{"formula": "F6 Fe1 I1 Rb2", "sg": "I4/mmm", "xc": "r2SCAN+U shifted to the HSE06 gap", "energy at which direct absorption first reaches 1 per micrometre [eV]": 3.55, "calculated absorption onset relative to the band gap [eV]": 0.32, "direct absorption coefficient at 589 nm [per μm]": 0.00, "limiting efficiency of a 0.5-micrometre-thick solar cell based on the direct absorption spectrum [%]": 1.2}
{"formula": "ordered RbBr₀.₆₂₅Cl₀.₃₇₅", "sg": "R3̄m", "xc": "r2SCAN+rVV10 shifted to the HSE06 gap", "energy at which direct absorption first reaches 1 per micrometre [eV]": 5.69, "calculated absorption onset relative to the band gap [eV]": 0.03, "energy at which direct absorption first reaches 10 per micrometre [eV]": 6.58, "direct absorption coefficient at 589 nm [per μm]": 0.00, "limiting efficiency of a 0.5-micrometre-thick solar cell based on the direct absorption spectrum [%]": 0.0}
{"formula": "Cs1 H1 O4 S1", "sg": "P2₁/c", "xc": "r2SCAN shifted to the HSE06 gap", "energy at which direct absorption first reaches 1 per micrometre [eV]": 8.71, "calculated absorption onset relative to the band gap [eV]": 1.37, "energy at which direct absorption first reaches 10 per micrometre [eV]": 9.30, "direct absorption coefficient at 589 nm [per μm]": 0.00, "limiting efficiency of a 0.5-micrometre-thick solar cell based on the direct absorption spectrum [%]": 0.0}
{"formula": "Cu3 O4 Ra1", "sg": "Cmmm", "xc": "r2SCAN shifted to the HSE06 gap", "energy at which direct absorption first reaches 1 per micrometre [eV]": 2.97, "calculated absorption onset relative to the band gap [eV]": 0.19, "energy at which direct absorption first reaches 10 per micrometre [eV]": 2.98, "direct absorption coefficient at 589 nm [per μm]": 0.00, "limiting efficiency of a 0.5-micrometre-thick solar cell based on the direct absorption spectrum [%]": 4.6}
{"formula": "Ca1 O3 Pt1", "sg": "Cmcm", "xc": "r2SCAN shifted to the HSE06 gap", "energy at which direct absorption first reaches 1 per micrometre [eV]": 3.32, "calculated absorption onset relative to the band gap [eV]": 0.23, "energy at which direct absorption first reaches 10 per micrometre [eV]": 3.98, "direct absorption coefficient at 589 nm [per μm]": 0.00, "limiting efficiency of a 0.5-micrometre-thick solar cell based on the direct absorption spectrum [%]": 2.0}
{"formula": "F7 Fr1 Tl2", "sg": "Cmmm", "xc": "r2SCAN shifted to the HSE06 gap", "energy at which direct absorption first reaches 1 per micrometre [eV]": 4.41, "calculated absorption onset relative to the band gap [eV]": 0.64, "energy at which direct absorption first reaches 10 per micrometre [eV]": 5.00, "direct absorption coefficient at 589 nm [per μm]": 0.00, "limiting efficiency of a 0.5-micrometre-thick solar cell based on the direct absorption spectrum [%]": 0.0}
{"formula": "LiPbVCl6", "sg": "P312", "xc": "r2SCAN+U shifted to the HSE06 gap", "energy at which direct absorption first reaches 1 per micrometre [eV]": 2.87, "calculated absorption onset relative to the band gap [eV]": 0.04, "energy at which direct absorption first reaches 10 per micrometre [eV]": 4.40, "direct absorption coefficient at 589 nm [per μm]": 0.00, "limiting efficiency of a 0.5-micrometre-thick solar cell based on the direct absorption spectrum [%]": 3.7}
{"formula": "ordered Mg₀.₇₅Hg₀.₂₅Cl₂", "sg": "R3̄m", "xc": "r2SCAN+rVV10 shifted to the HSE06 gap", "energy at which direct absorption first reaches 1 per micrometre [eV]": 4.45, "calculated absorption onset relative to the band gap [eV]": 0.67, "energy at which direct absorption first reaches 10 per micrometre [eV]": 5.30, "direct absorption coefficient at 589 nm [per μm]": 0.00, "limiting efficiency of a 0.5-micrometre-thick solar cell based on the direct absorption spectrum [%]": 0.0}
{"formula": "Co1 F5 Pu1", "sg": "C2/c", "xc": "r2SCAN+U shifted to the HSE06 gap", "energy at which direct absorption first reaches 1 per micrometre [eV]": 4.51, "calculated absorption onset relative to the band gap [eV]": 0.64, "energy at which direct absorption first reaches 10 per micrometre [eV]": 7.28, "direct absorption coefficient at 589 nm [per μm]": 0.00, "limiting efficiency of a 0.5-micrometre-thick solar cell based on the direct absorption spectrum [%]": 0.0}
{"formula": "La1 Na1 S2", "sg": "R3̄m", "xc": "r2SCAN+rVV10 shifted to the HSE06 gap", "energy at which direct absorption first reaches 1 per micrometre [eV]": 3.81, "calculated absorption onset relative to the band gap [eV]": 0.48, "energy at which direct absorption first reaches 10 per micrometre [eV]": 3.85, "direct absorption coefficient at 589 nm [per μm]": 0.00, "limiting efficiency of a 0.5-micrometre-thick solar cell based on the direct absorption spectrum [%]": 0.2}
{"formula": "Cl4 Cs1 Cu2 Li1", "sg": "I222", "xc": "r2SCAN+rVV10 shifted to the HSE06 gap", "energy at which direct absorption first reaches 1 per micrometre [eV]": 4.89, "calculated absorption onset relative to the band gap [eV]": 0.92, "energy at which direct absorption first reaches 10 per micrometre [eV]": 5.12, "direct absorption coefficient at 589 nm [per μm]": 0.00, "limiting efficiency of a 0.5-micrometre-thick solar cell based on the direct absorption spectrum [%]": 0.0}
{"formula": "Bi1 Cl6 K1 Li2", "sg": "R3̄", "xc": "r2SCAN+rVV10 shifted to the HSE06 gap", "energy at which direct absorption first reaches 1 per micrometre [eV]": 4.84, "calculated absorption onset relative to the band gap [eV]": 0.04, "energy at which direct absorption first reaches 10 per micrometre [eV]": 4.97, "direct absorption coefficient at 589 nm [per μm]": 0.00, "limiting efficiency of a 0.5-micrometre-thick solar cell based on the direct absorption spectrum [%]": 0.0}